DFT results

* CdLiRbF6 in P312: LDA+U cell volume (Z = 1) 139.0 Å³, volume per atom 15.44 Å³
* α-germanium: r2SCAN+rVV10 cell volume 180.6 Å³, number of atoms in the cell 8
* ordered FeSn0.5Si0.5 in P-6m2: MACE-MPA-0 (machine-learned potential) cell volume (12 atoms) 180.4 Å³
* Ir3TaB4 in P63/m: r2SCAN cell volume (16 atoms) 170.7 Å³
* δ-tungsten mononitride: OFR2 cell volume 20.39 Å³, number of formula units Z 1
* In2NiLa6 in Fm-3m: r2SCAN cell volume (36 atoms) 1153 Å³
* Ti2GeN in P63/mmc: PBEsol cell volume 99.92 Å³, number of atoms in the cell 8, volume per atom 12.49 Å³
* ordered WGe0.5Si1.5 in P4mm: PBE cell volume (6 atoms) 84.81 Å³
* Sn2PuInBr8 in P2/m: r2SCAN+rVV10 cell volume 428.5 Å³, number of formula units Z 1
* Co4WMoNb2Ta4 in Amm2: HSE06 cell volume 356.1 Å³, number of atoms in the cell 24
* Fe2KCsS4 in P2/c: r2SCAN cell volume (16 atoms) 440.5 Å³, volume per atom 27.53 Å³
* Mg4CdHgTe6 in P1: MACE-MPA-0 (machine-learned potential) cell volume (12 atoms) 424.4 Å³
* KScSTe in R3m: PET-MAD-S 1.6 (machine-learned potential) cell volume (hexagonal axes, 12 atoms) 328.4 Å³, volume per atom 27.36 Å³
* Rb2CsAt3 in P-3m1: PET-MAD-S 1.6 (machine-learned potential) cell volume (6 atoms) 359.3 Å³, volume per atom 59.88 Å³
* NiLaGe in P63/mmc: r2SCAN cell volume 127.5 Å³, number of formula units Z 2, volume per atom 21.25 Å³
* AlHf6N in R-3: r2SCAN cell volume (hexagonal axes, Z = 3) 458.2 Å³, volume per atom 19.09 Å³
* Sn4AuK3 in Pmmn: r2SCAN cell volume (Z = 2) 581.3 Å³, volume per atom 36.33 Å³
* Zn4Pt4NiMg in P21/m: r2SCAN cell volume 278.8 Å³, number of formula units Z 2, volume per atom 13.94 Å³
* Hg2SiO4 in Fddd: r2SCAN cell volume 799.7 Å³, number of atoms in the cell 56
* In2La5Si2 in Cmce: r2SCAN cell volume (36 atoms) 1096 Å³, volume per atom 30.45 Å³
* Ba2ScAuS6 in Fm-3m: PET-OMat-S (machine-learned potential) cell volume (40 atoms) 973.1 Å³, volume per atom 24.33 Å³
* PdHfHg in P4/nmm: SevenNet-l3i5 (machine-learned potential) cell volume (Z = 2) 120.2 Å³, volume per atom 20.04 Å³
* RuTi3 in Fm-3m: rVV10 (remark: doubtful) cell volume 253.1 Å³, number of formula units Z 4, volume per atom 15.82 Å³
* TiHfBiLiO6 in F-43m: PBEsol cell volume 491.5 Å³, number of formula units Z 4